Computed values

Compound & Space group & System & Functional & Remark & Result \\
\hline
Ag$_{6}$TeO$_{6}$ & R$\bar{3}$ & evaluated at temperature T = 300 K & DFT-r2SCAN & - & cutoff frequency for 50% of the phonon heat transport in 100 nm grains 93 cm⁻¹; cutoff frequency for 90% of the phonon heat transport in 100 nm grains 301 cm⁻¹ \\
Gd$_{2}$Ba$_{3}$P$_{4}$S$_{16}$ & Pbcn & - & DFT (LDA) & - & heat of formation -1.25 eV per atom \\
V$_{2}$SrO$_{5}$ & Pmmn & - & r2SCAN+U, with HSE06's ε∞ & - & highest phonon frequency at Γ with the non-analytical term correction 1015 cm⁻¹; refractive index for light polarised along the slowest principal axis 1.98 \\
MgZnTeSe & R3m & Mg and Zn on each other's sites, charge: 0 & r2SCAN+rVV10 & - & formation energy of a close antisite pair 0.35 eV \\
Ga$_{2}$InAu$_{8}$ & C2/m & - & DFT-r2SCAN & - & real part of the dielectric constant at a wavelength of 633 nm -17; optical dielectric constant (imaginary part, 633 nm) 19 \\
GaIn$_{2}$Ag$_{2}$ & C2/m & - & DFT-r2SCAN & - & bandwidth of hyperbolic dispersion 0.00 eV; mean ε2 over 800–2500 nm (interband only, no Drude term) 57 \\
Mo12NiAl3 & Pmmm & - & DFT-r2SCAN & - & heat of formation -0.17 eV per atom \\
FeCoN$_{2}$ & R3m & - & r2SCAN + SOC & - & Co orbital moment for magnetization along the b axis 0.061 Bohr magnetons \\
CrEuTeO$_{6}$ & P$\bar{3}$1c & - & DFT-r2SCAN & - & theoretical density 6.16 g/cm³ \\
BeB$_{4}$ & I4/m & - & DFT-r2SCAN & - & cell volume per atom 6.2 A^3/atom \\
In$_{4}$P$_{2}$AsSb & Pmm2 & O dopant on a P site (OP) (site 3 of 3), 1-in-8 replacement & DFT-HSE06 & doubtful & total spin magnetic moment of the cell 0.000 Bohr magnetons; maximum atom-resolved spin moment 0.000 Bohr magnetons \\
Ga$_{4}$NPAs$_{2}$ & Amm2 & Sb dopant on an As site (SbAs), 1-in-8 replacement & DFT-HSE06 & - & calculated occupied-unoccupied gap 0.063 eV \\
Sn$_{3}$Sr$_{14}$As$_{12}$ & R3 & - & r2SCAN+rVV10 and r2SCAN & - & Froehlich coupling parameter of the electron polaron 1.53; electron polaron binding energy E$_{p}$ 32 meV; mean longitudinal optical phonon energy 21 meV \\
TaCuO$_{3}$ & R$\bar{3}$ & - & DFT-PBEsol & - & cell volume per atom 11.4 A^3/atom \\
Cd4OS3 & Pmn21 & - & DFT-HSE06 & - & calculated E$_{gap}$ 1.77 eV \\
PdBa$_{4}$O$_{6}$ & R$\bar{3}$c & - & r2SCAN + SOC & - & 900 K thermoelectric power (TEP) without doping 436 μV K⁻¹ \\